crystal & space group & method & energy of formation [eV/atom] \\
\hline
CrCu2In & Fm-3m & WC & 0.19 \\
hexagonal Nb2V3N5 & P-6m2, No. 187 & r2SCAN & -1.31 \\